First-principles data

Calculations on ZrSc₂CaO₆ in R3 (at 2.5 GPa) with HSE06+BSE yield a binding energy of the lowest zero-momentum exciton of 0.904 eV, an energy of the lowest optically active exciton of 5.293 eV and a RI at 589 nm (incl. excitons) of 2.138. Calculations on the (001) facet of σ-OsW₂ (slab: large) with r2SCAN yield an adsorption energy of H₂O calculated with the r²SCAN functional of -1.01 eV, an adsorption energy of NH₃ calculated with the r²SCAN functional of -1.37 eV and an adsorption energy of H₂O relative to that of NH₃ at the r²SCAN level of 0.35 eV. Calculations on interstitial O in Ga₃O₇P in R3m with r2SCAN with HSE06 band edges yield a (−/2−) charge transition level above the VBM of 3.02 eV and a (−/2−) charge transition level below the CBM of 2.41 eV. With r2SCAN, we obtain for NiGe on AlP(001) a γ_int of 1.23 J m-2. With r2SCAN, we obtain for Ir2SnGe in Pmmn a N_5d(EF) of Ir in states/(eV·Ir atom) of 0.30, a N_5s(EF) of Sn in states/(eV·Sn atom) of 0.044, a N_5p(EF) of Sn in states/(eV·Sn atom) of 0.18, a N_4s(EF) of Ge in states/(eV·Ge atom) of 0.051 and a N_4p(EF) of Ge in states/(eV·Ge atom) of 0.17. With r2SCAN, we obtain for NaTm(SO4)2 in P21/m a ΔEf of -2.26 eV/atom. Calculations on ML ZrSe₂/graphite with r2SCAN+rVV10 yield a work of adhesion W_adh for rigid separation of 0.292 J m-2, an interlayer distance of 3.46 Å, a contact work function of 4.42 eV and an E_vac(with sheet) − E_vac(without sheet) of 0.763 eV. Calculations on La6CoGa3 in P21/c with r2SCAN yield a worst-axis ρ0λ of 33.5 ×10⁻¹⁶ Ω m². With r2SCAN+U shifted to the HSE06 gap, we obtain for Ir₂NiF₈ in C2/m a computed absorption edge offset above Eg of 0.54 eV, an energy at which direct absorption first reaches 10 per micrometre of 2.41 eV, an α at 589 nm (direct transitions only) of 0.55 per μm and a photovoltaic efficiency limit of a 0.5 μm film from direct optical transitions of 14.6 %. Calculations on MgCuLaS₃ in P2₁/m (at 300 K) with r2SCAN yield a κ_lat of 2.3 W/(m·K), a monoisotopic lattice thermal conductivity of 2.3 W/(m·K), a κL at 100 nm grain size of 1.6 W/(m·K), a lattice component of thermal diffusivity of 1.2 mm²/s, an isochoric heat capacity Cv of 1.89 MJ/(m³ K) and a heat-capacity-weighted anharmonic linewidth-to-frequency ratio in percent of 3.7. Calculations on huntite-type terbium aluminium borate (at 600 K) with r2SCAN yield a phononic part of the thermal conductivity for heat flow along the crystallographic a axis of 5.2 W/(m·K), a LTC along the b-axis of 5.2 W/(m·K) and a lattice thermal conductivity along the c axis of 5.0 W/(m·K). With r2SCAN+U+rVV10, we obtain for CoK₃Cl₅ in I4/mcm an atomic volume of 26.6 Å3/atom.